{"formula": "Pt2B", "sg": "P63/mmc", "xc": "vdW-DF2", "cell volume (6 atoms) [Å³]": 85.86}
{"formula": "Nb5In", "sg": "Cmmm", "xc": "r2SCAN", "volume of the unit cell (Z = 2) [Å³]": 221.8, "volume per atom [Å³]": 18.48}
{"formula": "DyRuSi3", "sg": "I4mm", "xc": "MACE-MPA-0 (machine-learned potential)", "cell volume V (10 atoms) [Å³]": 173.3, "volume per atom [Å³]": 17.33}
{"formula": "strontium zinc niobate", "sg": "P-3m1", "xc": "PBEsol", "cell volume [Å³]": 191.8, "number of atoms in the cell": 15, "volume per atom [Å³]": 12.79}
{"formula": "RuCuZn2", "sg": "Fm-3m", "xc": "PET-OMAD-S (machine-learned potential)", "unit-cell volume (Z = 4) [Å³]": 203.0}
{"formula": "Pt4CdGa4Si3", "sg": "R3m", "xc": "revTPSS", "cell volume V (hexagonal axes, Z = 3) [Å³]": 622.4}
{"formula": "LiMn2O3", "sg": "P-1", "xc": "r²SCAN+U", "cell volume V (12 atoms) [Å³]": 116.3}
{"formula": "BaO", "sg": "P63/m", "xc": "PBEsol+D3(BJ)", "volume of the unit cell [Å³]": 358.6, "number of atoms in the cell": 12}
{"formula": "full-Heusler Ru2TiSn", "xc": "r²SCANh", "unit cell volume [Å³]": 241.9, "number of formula units Z": 4, "volume per atom [Å³]": 15.12}
{"formula": "ZnInGaHfN4", "sg": "Pm", "xc": "SCAN+rVV10", "unit-cell volume [Å³]": 106.4, "number of atoms in the cell": 8}
{"formula": "NbMo5", "sg": "Cmmm", "xc": "PET-OMAD-S (machine-learned potential)", "volume of the conventional unit cell [Å³]": 187.8, "number of atoms in the cell": 12, "volume per atom [Å³]": 15.65}
{"formula": "Cs2TeBr3Cl3", "sg": "Cm", "xc": "BLYP", "volume of the unit cell (18 atoms) [Å³]": 750.5}